Computed values

ScPS2 (Cm, no. 8)
functional: GGA-PBEsol
volume of the unit cell: 358.3 Å³
number of atoms in the cell: 16

ZnBi2TiO6 (R3, no. 146)
functional: LDA+U
unit cell volume (hexagonal axes, 30 atoms): 360.0 Å³

InHf3N5 (P63/mmc)
functional: r²SCAN
conventional cell volume: 319.0 Å³
number of atoms in the cell: 18
volume per atom: 17.72 Å³

Sn7S2Se2Te3 (R-3m, no. 166)
functional: r²SCAN
unit cell volume (hexagonal axes): 1194 Å³
number of atoms in the cell: 42
volume per atom: 28.44 Å³

LiGeAs (R3m, no. 160)
functional: PET-OMat-S (machine-learned potential)
unit cell volume (hexagonal axes): 184.1 Å³
number of formula units Z: 3
volume per atom: 20.45 Å³

Hg2InGa2AlS8 (P-4, no. 81)
functional: HSE06+D3
conventional cell volume: 312.8 Å³
number of formula units Z: 1

Sr2Pd3In5 (Cmc21)
functional: r²SCAN
conventional cell volume: 932.8 Å³
number of atoms in the cell: 40

Ca2Zn3Ga5 (Ibam, no. 72)
functional: r²SCAN+rVV10
unit-cell volume: 743.2 Å³
number of atoms in the cell: 40
volume per atom: 18.58 Å³

Cu2InGaSe4 (I-4)
functional: DFT-LDA
unit cell volume: 352.0 Å³
number of formula units Z: 2

ScInAl2N4 (R-3m, no. 166)
functional: AM05
unit cell volume (hexagonal axes): 241.9 Å³
number of atoms in the cell: 24
volume per atom: 10.08 Å³

delafossite LaCuO2
functional: revTPSS
unit cell volume (hexagonal axes, 12 atoms): 217.1 Å³

MgSnAs2 (P-4m2, no. 115)
functional: r²SCAN+rVV10
conventional cell volume (Z = 1): 109.0 Å³